Computed values

According to r2SCAN, VCuZn [I4mm] has a σ_abs/V for a small spherical nanoparticle in water at λ = 400–700 nm of 13 μm²/μm³ and a σ_abs/V for a small spherical nanoparticle in water at λ = 700–1350 nm of 5.6 μm²/μm³. According to r2SCAN, Ca6Ag5Au [Cmmm] has a σ_abs/V for a small spherical nanoparticle in water at λ = 400–700 nm of 46 μm²/μm³ and a σ_abs/V for a small spherical nanoparticle in water at λ = 700–1350 nm of 7.6 μm²/μm³. At the r2SCAN level, orthorhombic Mg₂NiRhSb₂ [Ibam] shows a σ_abs/V for a small spherical nanoparticle in water at λ = 400–700 nm of 14 μm²/μm³ and a σ_abs/V for a small spherical nanoparticle in water at λ = 700–1350 nm of 12 μm²/μm³. At the r2SCAN level, monoclinic CaAuSi [C2/m] shows a σ_abs/V for a small spherical nanoparticle in water at λ = 400–700 nm of 17 μm²/μm³ and a σ_abs/V for a small spherical nanoparticle in water at λ = 700–1350 nm of 6.1 μm²/μm³.